When orthorhombic Tl$_{2}$Pb$_{2}$InBr$_{7}$ (#44) is calculated with r2SCAN+rVV10, the average volume of thallium atoms by Bader partitioning is 32.7 Å3, the average volume of lead atoms by Bader partitioning is 26.9 Å3, the average volume of indium atoms by Bader partitioning is 33.1 Å3 and the average volume of bromine atoms by Bader partitioning is 39.4 Å3.

When Cs3AcAs2O6 (P-3m1) is calculated with r2SCAN meta-GGA, the average volume of cesium atoms by Bader partitioning is 35.4 Å3, the average volume of actinium atoms by Bader partitioning is 21.6 Å3, the average volume of arsenic atoms by Bader partitioning is 23.3 Å3 and the average volume of oxygen atoms by Bader partitioning is 16.3 Å3.

When tetragonal LiGa(SeO$_{3}$)$_{2}$ (#122) is calculated with r2SCAN meta-GGA, the average volume of lithium atoms by Bader partitioning is 3.1 Å3, the average volume of gallium atoms by Bader partitioning is 6.9 Å3, the average volume of selenium atoms by Bader partitioning is 17.0 Å3 and the average volume of oxygen atoms by Bader partitioning is 15.0 Å3.

We ran r2SCAN+rVV10 on rhombohedral KLiHg$_{2}$I$_{6}$ (#148) and found that its average volume of potassium atoms by Bader partitioning is 21.8 Å3, its average volume of lithium atoms by Bader partitioning is 4.1 Å3, its average volume of mercury atoms by Bader partitioning is 30.8 Å3 and its average volume of iodine atoms by Bader partitioning is 51.7 Å3.

We ran r2SCAN meta-GGA on La3Mg5Ag2 (P4/mbm) and found that its average volume of lanthanum atoms by Bader partitioning is 30.1 Å3, its average volume of magnesium atoms by Bader partitioning is 18.3 Å3 and its average volume of silver atoms by Bader partitioning is 42.7 Å3.

When orthorhombic Mo$_{3}$IrB$_{3}$ (#63) is calculated with r2SCAN meta-GGA, the average volume of molybdenum atoms by Bader partitioning is 12.6 Å3, the average volume of iridium atoms by Bader partitioning is 16.1 Å3 and the average volume of boron atoms by Bader partitioning is 7.7 Å3.

We ran r2SCAN meta-GGA on tetragonal Ce$_{2}$SbON (#119) and found that its average volume of cerium atoms by Bader partitioning is 18.4 Å3, its average volume of antimony atoms by Bader partitioning is 38.5 Å3, its average volume of oxygen atoms by Bader partitioning is 11.7 Å3 and its average volume of nitrogen atoms by Bader partitioning is 13.4 Å3.

When tetragonal Th$_{3}$Al$_{2}$C$_{2}$ (#139) is calculated with r2SCAN meta-GGA, the average volume of thorium atoms by Bader partitioning is 23.4 Å3, the average volume of aluminum atoms by Bader partitioning is 21.4 Å3 and the average volume of carbon atoms by Bader partitioning is 17.2 Å3.

When monoclinic Ba$_{2}$Sr$_{5}$Ca$_{2}$ (#12) is calculated with r2SCAN meta-GGA, the average volume of barium atoms by Bader partitioning is 51.7 Å3, the average volume of strontium atoms by Bader partitioning is 56.2 Å3 and the average volume of calcium atoms by Bader partitioning is 62.4 Å3.

We ran r2SCAN meta-GGA on defect chalcopyrite manganese thiogallate and found that its average volume of manganese atoms by Bader partitioning is 14.1 Å3, its average volume of gallium atoms by Bader partitioning is 12.5 Å3 and its average volume of sulfur atoms by Bader partitioning is 28.5 Å3.

We ran r2SCAN meta-GGA on alpha-neodymium metaborate and found that its average volume of neodymium atoms by Bader partitioning is 15.5 Å3, its average volume of boron atoms by Bader partitioning is 1.4 Å3 and its average volume of oxygen atoms by Bader partitioning is 13.7 Å3.

We ran r2SCAN meta-GGA on YNiPt (P-62m) and found that its average volume of yttrium atoms by Bader partitioning is 14.3 Å3, its average volume of nickel atoms by Bader partitioning is 15.1 Å3 and its average volume of platinum atoms by Bader partitioning is 22.9 Å3.

We ran r2SCAN+rVV10 on monoclinic C$_{9}$H$_{16}$O$_{3}$ (#4) and found that its average volume of carbon atoms by Bader partitioning is 7.7 Å3, its average volume of hydrogen atoms by Bader partitioning is 6.4 Å3 and its average volume of oxygen atoms by Bader partitioning is 15.4 Å3.

When orthorhombic MgAuO$_{2}$ (#65) is calculated with r2SCAN meta-GGA, the average volume of magnesium atoms by Bader partitioning is 4.8 Å3, the average volume of gold atoms by Bader partitioning is 17.5 Å3 and the average volume of oxygen atoms by Bader partitioning is 12.8 Å3.

We ran r2SCAN+rVV10 on monoclinic C$_{14}$H$_{14}$BrNO$_{5}$ (#4) and found that its average volume of carbon atoms by Bader partitioning is 8.8 Å3, its average volume of hydrogen atoms by Bader partitioning is 6.2 Å3, its average volume of oxygen atoms by Bader partitioning is 17.3 Å3, its average volume of nitrogen atoms by Bader partitioning is 6.6 Å3 and its average volume of bromine atoms by Bader partitioning is 35.5 Å3.

When monoclinic Co$_{4}$RhIr$_{3}$ (#12) is calculated with r2SCAN meta-GGA, the average volume of cobalt atoms by Bader partitioning is 10.4 Å3, the average volume of rhodium atoms by Bader partitioning is 12.8 Å3 and the average volume of iridium atoms by Bader partitioning is 15.7 Å3.

When cubic LiPtAl$_{2}$ (#225) is calculated with r2SCAN meta-GGA, the average volume of lithium atoms by Bader partitioning is 3.1 Å3, the average volume of platinum atoms by Bader partitioning is 37.5 Å3 and the average volume of aluminum atoms by Bader partitioning is 7.4 Å3.

We ran r2SCAN meta-GGA on tetragonal HfTaIr$_{2}$ (#123) and found that its average volume of hafnium atoms by Bader partitioning is 12.4 Å3, its average volume of tantalum atoms by Bader partitioning is 12.7 Å3 and its average volume of iridium atoms by Bader partitioning is 20.5 Å3.

When orthorhombic LiCaP (#62) is calculated with r2SCAN meta-GGA, the average volume of lithium atoms by Bader partitioning is 3.6 Å3, the average volume of calcium atoms by Bader partitioning is 14.2 Å3 and the average volume of phosphorus atoms by Bader partitioning is 39.2 Å3.

When tetragonal ZrNb$_{2}$Al$_{5}$ (#139) is calculated with r2SCAN meta-GGA, the average volume of zirconium atoms by Bader partitioning is 16.7 Å3, the average volume of niobium atoms by Bader partitioning is 18.3 Å3 and the average volume of aluminum atoms by Bader partitioning is 16.5 Å3.

We ran r2SCAN+rVV10 on K2SnGeCl6 (R3) and found that its average volume of potassium atoms by Bader partitioning is 22.2 Å3, its average volume of tin atoms by Bader partitioning is 23.9 Å3, its average volume of germanium atoms by Bader partitioning is 18.1 Å3 and its average volume of chlorine atoms by Bader partitioning is 35.7 Å3.

When tetragonal Pd$_{12}$In$_{3}$Ge (#123) is calculated with r2SCAN meta-GGA, the average volume of palladium atoms by Bader partitioning is 16.1 Å3, the average volume of indium atoms by Bader partitioning is 14.6 Å3 and the average volume of germanium atoms by Bader partitioning is 13.5 Å3.

We ran r2SCAN meta-GGA on rhombohedral Na$_{4}$TlCe$_{3}$S$_{8}$ (#166) and found that its average volume of sodium atoms by Bader partitioning is 9.7 Å3, its average volume of thallium atoms by Bader partitioning is 23.1 Å3, its average volume of cerium atoms by Bader partitioning is 19.7 Å3 and its average volume of sulfur atoms by Bader partitioning is 33.5 Å3.

We ran r2SCAN+rVV10 on C6H7ClN2O2 (P-1) and found that its average volume of carbon atoms by Bader partitioning is 10.2 Å3, its average volume of hydrogen atoms by Bader partitioning is 4.3 Å3, its average volume of oxygen atoms by Bader partitioning is 16.0 Å3, its average volume of nitrogen atoms by Bader partitioning is 9.8 Å3 and its average volume of chlorine atoms by Bader partitioning is 32.9 Å3.

When rhombohedral GdCuO$_{2}$ (#166) is calculated with r2SCAN meta-GGA, the average volume of gadolinium atoms by Bader partitioning is 15.0 Å3, the average volume of copper atoms by Bader partitioning is 20.0 Å3 and the average volume of oxygen atoms by Bader partitioning is 14.5 Å3.

When cubic CeCr$_{2}$Al$_{20}$ (#227) is calculated with r2SCAN meta-GGA, the average volume of cerium atoms by Bader partitioning is 20.6 Å3, the average volume of chromium atoms by Bader partitioning is 18.9 Å3 and the average volume of aluminum atoms by Bader partitioning is 15.7 Å3.

We ran r2SCAN meta-GGA on trigonal V$_{6}$WAl$_{2}$ (#162) and found that its average volume of vanadium atoms by Bader partitioning is 12.9 Å3, its average volume of tungsten atoms by Bader partitioning is 19.0 Å3 and its average volume of aluminum atoms by Bader partitioning is 15.1 Å3.

When orthorhombic Ti$_{4}$Sn$_{2}$N (#55) is calculated with r2SCAN meta-GGA, the average volume of titanium atoms by Bader partitioning is 12.2 Å3, the average volume of tin atoms by Bader partitioning is 27.7 Å3 and the average volume of nitrogen atoms by Bader partitioning is 12.5 Å3.

When tetragonal NiRhSn (#129) is calculated with r2SCAN meta-GGA, the average volume of nickel atoms by Bader partitioning is 11.8 Å3, the average volume of rhodium atoms by Bader partitioning is 18.0 Å3 and the average volume of tin atoms by Bader partitioning is 16.0 Å3.

When I-Cu2MoS4 (I-42m) is calculated with r2SCAN+rVV10, the average volume of copper atoms by Bader partitioning is 13.2 Å3, the average volume of molybdenum atoms by Bader partitioning is 13.5 Å3 and the average volume of sulfur atoms by Bader partitioning is 26.3 Å3.

We ran r2SCAN meta-GGA on orthorhombic TaV$_{2}$B (#63) and found that its average volume of tantalum atoms by Bader partitioning is 16.1 Å3, its average volume of vanadium atoms by Bader partitioning is 10.9 Å3 and its average volume of boron atoms by Bader partitioning is 11.8 Å3.

When C7H16N6O3 (P-1) is calculated with r2SCAN+rVV10, the average volume of carbon atoms by Bader partitioning is 8.1 Å3, the average volume of hydrogen atoms by Bader partitioning is 4.1 Å3, the average volume of oxygen atoms by Bader partitioning is 18.6 Å3 and the average volume of nitrogen atoms by Bader partitioning is 13.6 Å3.